Crystal  Method  Remark  Result  experiment
Cr(100)/MoSi$_{2}$N$_{4}$ monolayer  r2SCAN+rVV10 with HSE06 band edges  this method failed a lab check: a barrier's change between two contacts, against spectra  electron barrier -0.01 eV; hole barrier 2.387 eV  -
NbIr$_{3}$(100) (Pm-3m)/AlInAs$_{2}$(001) (P-4m2) [zincblende (100)] Schottky contact  r2SCAN+rVV10 with HSE06 band edges  this method failed a lab check: a barrier's change between two metals on one substrate  electron barrier 0.63 eV; hole barrier 0.77 eV  -
RuAl(110) on Al$_{2}$O$_{3}$(11−20) (corundum type)  r2SCAN+rVV10 with HSE06 band edges  -  electron barrier 3.39 eV  -
RuO$_{2}$(101) (P4$_{2}$/mnm)/Ag$_{4}$SiO$_{4}$(110) (P4$_{2}$/n) Schottky contact  r2SCAN+rVV10 with HSE06 band edges  this method failed a lab check: a barrier's change between two metals on one substrate  electron barrier 0.739 eV; hole barrier 1.06 eV  -
Ga$_{2}$AsSb(110) covered by Be  r2SCAN with HSE06 band edges  this method failed a lab check: a barrier's change between two contacts on one III–V crystal; this method failed a lab check: a barrier's change between two nitrides or other such compounds on Si or Ge  electron barrier -0.21 eV; hole barrier 0.63 eV  -
GaN(0001) covered by TiN  r2SCAN with HSE06 band edges  this method failed its lab check  electron barrier 1.09 eV; hole barrier 2.06 eV  TiN on GaN: Schottky barrier for electrons = 0.46 eV (single crystal, (0001) face, 273 K, n-type, sputtered contact film also contains alpha-Ti, current-voltage)
P63/mmc Os(10-10) on P4/nbm BaAl2Te4(100)  r2SCAN+rVV10 with HSE06 band edges  this method failed a lab check: a barrier's change between two metals on one substrate  electron barrier 0.813 eV; hole barrier 1.20 eV  -
LaSe(100) (Fm-3m)/Ge$_{2}$Sb$_{2}$Te$_{5}$(0001) (P-3m1) Schottky contact  r2SCAN+rVV10 with HSE06 band edges  this method failed a lab check: a barrier's change between two metals on one substrate  electron barrier -0.24 eV; hole barrier 0.57 eV  -
CaTi$_{2}$O$_{4}$(001) (Cmcm)/KNdTe$_{2}$(10-14) (R-3m) Schottky contact  r2SCAN+rVV10 with HSE06 band edges  this method failed a lab check: a barrier's change between two metals on one substrate; 4f levels left out  electron barrier 0.21 eV; hole barrier 1.38 eV  -
Si(111) covered by Ti$_{2}$In$_{5}$  r2SCAN with HSE06 band edges  this method failed its lab check  electron barrier 0.38 eV; hole barrier 0.74 eV  -
ZrSi$_{2}$(001) (Cmcm)/Al$_{4}$CO$_{4}$(010) (Cmc2$_{1}$) Schottky contact  r2SCAN+rVV10 with HSE06 band edges  this method failed a lab check: a barrier's change between two metals on one substrate  electron barrier 1.54 eV; hole barrier 3.67 eV  -
ScSe on ZnO(0001)  r2SCAN with HSE06 band edges  this method failed its lab check  electron barrier -0.18 eV; hole barrier 2.68 eV  -